Computed values

compound & space group & case & functional & remark & result \\
\hline
tetragonal ordered Mg$_{0.75}$Cd$_{0.125}$Zn$_{0.125}$Se & P4/mmm & - & PBEsol & - & lowest zone-center optical phonon frequency (negative if imaginary) -41.96 1/cm \\
rhombohedral Te$_2$V & R3m & - & LDA & - & lowest zone-center optical phonon frequency (negative if imaginary) 96.05 1/cm \\
rhombohedral Br$_6$Cu$_2$Te & R$\bar{3}$ & -1.2% uniaxial strain along [1-100] & r2SCAN+D3(BJ) & - & lowest zone-center optical phonon frequency (negative if imaginary) 44.09 1/cm \\
orthorhombic HfMoN$_2$ & Pnnm & - & PBEsol & - & lowest zone-center optical phonon frequency (negative if imaginary) 125.1 1/cm \\
orthorhombic BaBr$_6$CdSr & Imm2 & - & PET-MAD-S 1.6 (machine-learned potential) & - & lowest zone-center optical phonon frequency (negative if imaginary) -58.71 1/cm \\
orthorhombic Ba$_2$Cu$_3$P & Pmm2 & - & PET-OMat-S (machine-learned potential) & - & lowest zone-center optical phonon frequency (negative if imaginary) 64.36 1/cm \\
1T-HfS$_2$ & P$\bar{3}$m1 & at 4 GPa & PET-OMAD-S+D3(BJ) (machine-learned potential) & - & lowest zone-center optical phonon frequency (negative if imaginary) 169.6 1/cm \\
tetragonal AlCr$_2$Mn$_3$ & P4/mmm & at 10 GPa & PBEsol & - & lowest zone-center optical phonon frequency (negative if imaginary) 127.2 1/cm \\
Ni2Ag2SnSb & P4mm & - & PBEsol & - & lowest zone-center optical phonon frequency (negative if imaginary) 69.83 1/cm \\
2H-SiC & P63mc & +3.6% shear strain between [11-20] and [1-100] & Tersoff (force field) & - & lowest zone-center optical phonon frequency (negative if imaginary) 340.4 1/cm \\
tetragonal Hf$_3$Mo$_2$Pd & P4/mmm & - & PET-MAD-S 1.6 (machine-learned potential) & - & lowest zone-center optical phonon frequency (negative if imaginary) 62.00 1/cm \\
Cs2HgSnTe4 & I-42m & - & PET-OMat-S (machine-learned potential) & - & lowest zone-center optical phonon frequency (negative if imaginary) 26.34 1/cm \\
ScTi3N4 & P63/mmc & - & MACE-MPA-0 (machine-learned potential) & - & lowest zone-center optical phonon frequency (negative if imaginary) 78.72 1/cm \\
rhombohedral Cl$_6$PdPt & R$\bar{3}$ & - & PBEsol & - & lowest zone-center optical phonon frequency (negative if imaginary) 98.60 1/cm \\
CdMg2Cu2 & I4/mmm & - & r²SCAN & - & lowest zone-center optical phonon frequency (negative if imaginary) 50.86 1/cm \\
eta-AuSn$_4$ & Ccce & -0.8% biaxial strain in the (001) plane & PBEsol & - & lowest zone-center optical phonon frequency (negative if imaginary) 30.73 1/cm \\
β-Mg$_2$O$_7$V$_2$ & - & -1% biaxial strain in the (010) plane & PBEsol & - & lowest zone-center optical phonon frequency (negative if imaginary) 69.02 1/cm; mean high-frequency relative permittivity 4.072; static refractive index n(0) averaged over directions 2.018 \\
triclinic S$_3$Se$_3$TiZr$_2$ & P1 & on the lattice of HfZr2Se3S3 & r2SCAN+D3(BJ) & - & lowest zone-center optical phonon frequency (negative if imaginary) 60.88 1/cm \\
tetragonal CuGa$_2$Ta & P4/mmm & - & PBEsol & - & lowest zone-center optical phonon frequency (negative if imaginary) 112.0 1/cm; phonon-limited basal-plane resistivity at room temperature 8.944 μΩ-cm; ρ$_c$ (phonon-limited, 300 K) 7.448 μΩ-cm; dimensionless electron–phonon coupling λ$_{el}$-ph 0.200; electron mean free path (EMFP) at room temperature 19.26 nm \\
PuIr3B2 & P6/mmm & +0.8% biaxial strain in the (0001) plane & r²SCAN & doubtful & lowest zone-center optical phonon frequency (negative if imaginary) 79.62 1/cm \\
tetragonal LiO$_2$Sc & I$\bar{4}$2d & - & r2SCAN+D3(BJ) & - & lowest zone-center optical phonon frequency (negative if imaginary) 206.3 1/cm; mean high-frequency relative permittivity 3.370; static refractive index n(0) averaged over directions 1.836; double refraction (n$_e$ − n$_o$) 0.084 \\
tetragonal LiS$_2$Tl & P$\bar{4}$m2 & - & PBEsol & - & lowest zone-center optical phonon frequency (negative if imaginary) 71.62 1/cm \\
monoclinic AgNaO$_2$ & C2/c & - & SevenNet-l3i5 (machine-learned potential) & - & lowest zone-center optical phonon frequency (negative if imaginary) 104.1 1/cm \\
trigonal Cd$_2$MgS$_2$Te & P3m1 & at 6 GPa & HSE06 & - & lowest zone-center optical phonon frequency (negative if imaginary) 24.07 1/cm \\
orthorhombic FeNi$_2$Ta & Amm2 & - & EAM (force field) & - & lowest zone-center optical phonon frequency (negative if imaginary) 94.29 1/cm \\
TaTiGe & Fmmm & - & PBEsol & - & lowest zone-center optical phonon frequency (negative if imaginary) 101.0 1/cm; dimensionless electron–phonon coupling λ$_{el}$-ph 0.371; electron mean free path (EMFP) at room temperature 4.431 nm \\
tetragonal HfO$_{10}$Ta$_2$W & P4mm & - & CHGNet 0.3.0 (machine-learned potential) & - & lowest zone-center optical phonon frequency (negative if imaginary) 30.04 1/cm \\
tetragonal CuInPd$_2$ & I4/mmm & - & HSE06 & - & lowest zone-center optical phonon frequency (negative if imaginary) 118.8 1/cm \\
K2S5 & C2/m & - & MACE-MPA-0 (machine-learned potential) & - & lowest zone-center optical phonon frequency (negative if imaginary) -221.4 1/cm \\
tetragonal Ag$_2$Zn & I4/mmm & +2.4% biaxial strain in the (100) plane, other dimensions held & MACE-MPA-0 (machine-learned potential) & - & lowest zone-center optical phonon frequency (negative if imaginary) 73.40 1/cm \\
Mg3Hf2 & R-3m & - & r²SCAN & - & lowest zone-center optical phonon frequency (negative if imaginary) 62.42 1/cm \\
orthorhombic C$_4$CaY & Cmmm & +3% uniaxial strain along [001], other dimensions held & PET-MAD-S 1.6 (machine-learned potential) & - & lowest zone-center optical phonon frequency (negative if imaginary) 98.90 1/cm \\